First-principles data

Task: estimate the r²SCAN result for Ba1 O6 Si1 Te1 (No. 149).
Answer: elastic shear modulus 56 GPa and Young's modulus 145 GPa

Q: What does r²SCAN give for Mn3Se4 (P-1)?
A: The elastic shear modulus is 24.1 GPa, the Young's modulus is 61.5 GPa, the Poisson coefficient is 0.27, the density is 5.38 g/cm^3, the K is 40.6 GPa and the elastic anisotropy (universal index) is 0.85.